{"formula": "Cs3TaS2Se2", "sg": "Fmm2", "xc": "GGA-PBEsol", "unit-cell volume [Å³]": 1202, "number of formula units Z": 4}
{"formula": "Ni2AgSn", "sg": "F-43m", "xc": "WC", "unit-cell volume (16 atoms) [Å³]": 231.5}
{"formula": "SrCaSb2O2Se3", "sg": "Cm", "xc": "GGA-PBEsol", "unit-cell volume (18 atoms) [Å³]": 402.2, "volume per atom [Å³]": 22.34}
{"formula": "SnO2", "sg": "P3221", "xc": "DFT-LDA", "unit-cell volume (9 atoms) [Å³]": 138.8, "volume per atom [Å³]": 15.42}
{"formula": "tetragonal SrMoO4", "xc": "PET-OMat-S (machine-learned potential)", "unit-cell volume [Å³]": 363.6, "number of atoms in the cell": 24, "volume per atom [Å³]": 15.15}
{"formula": "CsB3S5", "sg": "P1", "xc": "r2SCAN meta-GGA", "unit-cell volume (9 atoms) [Å³]": 214.1}
{"formula": "LuScInF7", "sg": "Immm", "xc": "GGA-PBEsol", "unit-cell volume [Å³]": 608.4, "number of formula units Z": 4}
{"formula": "Mg6PtAu", "sg": "R-3m", "xc": "r2SCAN meta-GGA", "unit-cell volume (hexagonal axes, Z = 3) [Å³]": 430.8}
{"formula": "lonsdaleite (C)", "sg": "P63/mmc", "xc": "PET-OMat-S (machine-learned potential)", "unit-cell volume (4 atoms) [Å³]": 22.94}
{"formula": "LaGdCo6B4", "sg": "P6/mmm", "xc": "GGA-PBEsol", "unit-cell volume (12 atoms) [Å³]": 129.9}
{"formula": "Hf4NiAg2Te", "sg": "Cmcm", "xc": "r2SCAN meta-GGA", "unit-cell volume (32 atoms) [Å³]": 649.9}
{"formula": "Ni4Ag", "sg": "R-3m", "xc": "HISS", "remark": "doubtful", "unit-cell volume (hexagonal axes) [Å³]": 194.4, "number of atoms in the cell": 15}
{"formula": "MgLa2SnO6", "sg": "R-3", "xc": "optPBE-vdW", "unit-cell volume (hexagonal axes, 30 atoms) [Å³]": 398.3}
{"formula": "CuMn3Cl8", "sg": "C2/m", "xc": "r2SCAN+U+rVV10", "unit-cell volume (24 atoms) [Å³]": 511.2, "volume per atom [Å³]": 21.30}
{"formula": "CrAuAl2", "sg": "Pm", "xc": "r2SCAN meta-GGA", "unit-cell volume (Z = 2) [Å³]": 123.7}
{"formula": "Li2SrP2O7", "sg": "R32", "xc": "r2SCAN meta-GGA", "unit-cell volume (hexagonal axes) [Å³]": 511.2, "number of formula units Z": 3, "volume per atom [Å³]": 14.20}
{"formula": "Sc4HfN3", "sg": "P6_3/mmc", "xc": "r2SCAN meta-GGA", "unit-cell volume (16 atoms) [Å³]": 230.9}
{"formula": "Sr2TiSnO6", "sg": "Fm-3m", "xc": "r2SCAN meta-GGA", "unit-cell volume [Å³]": 508.5, "number of atoms in the cell": 40}
{"formula": "VBGe2", "sg": "P3m1", "xc": "r2SCAN meta-GGA", "unit-cell volume (Z = 1) [Å³]": 61.17}
{"formula": "SrAg2O2", "sg": "P-3m1", "xc": "r2SCAN meta-GGA", "unit-cell volume [Å³]": 79.21, "number of formula units Z": 1}
{"formula": "Sr4Ti4O11", "sg": "Amm2", "xc": "r2SCAN meta-GGA", "unit-cell volume (38 atoms) [Å³]": 479.6}
{"formula": "Cs2Mn3CrF12", "sg": "R-3m", "xc": "r2SCAN+U", "unit-cell volume (hexagonal axes) [Å³]": 887.2, "number of atoms in the cell": 54}
{"formula": "delta-YH2", "sg": "Fm-3m", "xc": "RPBE", "unit-cell volume (12 atoms) [Å³]": 144.4}
{"formula": "TaMoMn3Si", "sg": "P6_3mc", "xc": "r2SCAN meta-GGA", "unit-cell volume (12 atoms) [Å³]": 157.6}